Calculated properties

[HSE06] La3ScS [Pm-3m]: lowest zone-centre optic mode frequency (negative when imaginary) = 59.08 1/cm
[r²SCAN] BeHgZn2Te4 [P-4m2]: lowest zone-centre optic mode frequency (negative when imaginary) = 23.25 1/cm
[LDA] SnGeSi6 [P3m1]: lowest zone-centre optic mode frequency (negative when imaginary) = 55.39 1/cm
[PBEsol] GaAlPAs [Pmm2], at 6 GPa: lowest zone-centre optic mode frequency (negative when imaginary) = 79.27 1/cm